[r2SCAN+D4] ordered Cs0.5Li0.5F (P4/mmm) (remark: doubtful: it includes the strain energy of another functional's geometry): mixing energy relative to LiF and CsF in the Fm-3m structure = 553.7 meV atom⁻¹